Task: estimate the r²SCAN result for the copper zinc oxide CuZn3O4 (Cm, No. 8).
Answer: cell volume V (Z = 2) 188.3 Å³

Q: What does r²SCAN give for intermetallic Ta2WAl (P4/mmm, No. 123)?
A: The unit cell volume (4 atoms) is 67.12 Å³ and the volume per atom is 16.78 Å³.

Task: estimate the MS-B86bl result for monoclinic NbTe2 (C2/m, No. 12).
Answer: conventional cell volume (18 atoms) 488.2 Å³

Q: What does r²SCAN give for SiSn (Iba2, No. 45)?
A: The volume of the unit cell is 395.0 Å³, the number of formula units Z is 8 and the volume per atom is 24.69 Å³.